DFT results

- trigonal BaTmNpO6 in P-31c, #163: r2SCAN shifted to the HSE06 gap (remark: 4f levels left out) direct absorption onset at α = 1 μm⁻¹ 3.25 eV, calculated onset–gap separation (E_onset − E_gap) 0.06 eV, direct absorption onset at α = 10 μm⁻¹ 4.18 eV, optical absorption coefficient for vertical transitions at a wavelength of 589 nm 0.00 per μm, ideal solar cell efficiency η (thickness L = 0.5 μm, direct absorption) 2.1 %
- monoclinic C10H16O5 in P21, #4: r2SCAN with spin–orbit coupling r²SCAN energy gap with spin-orbit interaction 4.81 eV
- monoclinic PbSbS2Cl in P21/m, #11: r2SCAN+rVV10 E_above_hull 67 meV atom⁻¹, cohesion energy 3.35 eV atom⁻¹, ρ 5.27 g/cm^3, DFT+SOC formation energy -0.616 eV atom⁻¹
- Na2InSbI3Br3 in P1: r²SCAN (remark: doubtful) conduction-band effective mass 0.70 m_e
- monoclinic tantalum diantimonide (TaSb2) in C2/m, #12, holes: HSE06 with spin–orbit coupling Seebeck coefficient α for a doping density of 1e+18/cm³ at room temperature -15 uV/K, Seebeck coefficient α for a doping density of 1e+19/cm³ at room temperature -14 uV/K, Seebeck coefficient α for a doping density of 1e+20/cm³ at room temperature 0 uV/K, Seebeck coefficient α for a doping density of 1e+21/cm³ at room temperature 25 uV/K
- orthorhombic Ca7IrN6 in Ibam, #72, 193Ir Mössbauer spectrum: r²SCAN iridium isomer shift referenced to metallic iridium 1.21 mm/s
- monoclinic rubidium tungstate (Rb2WO4) in C2/m, #12, temperature: 900, carriers: electrons, doping: 19: r²SCAN AMSET peak σS² along the most favourable axis divided by σS² along the least favourable axis at equal n-type doping and 900 K 3.9, maximum figure of merit zT under electron doping at 900 K using an assumed lattice thermal conductivity 0.07, deformation potential constant E1 for electrons 1.4 eV, ε_inf specified in the AMSET settings 2.5, ε_static as supplied to AMSET 6.2, effective polar optical phonon energy ħω_po 22 meV
- tetragonal MgMnRh4Al2 in P4/mmm, #123: r2SCAN with spin–orbit coupling Rh orbital moment for magnetization along the b axis -0.006 Bohr magnetons, Rh orbital magnetic moment (spin quantization axis along c) -0.001 Bohr magnetons